Simulation summary

When Au₂NbGa (space group P4/mmm, #123) is calculated with r²SCAN, the ρλ along the worst axis is 15.7 ×10⁻¹⁶ Ω m².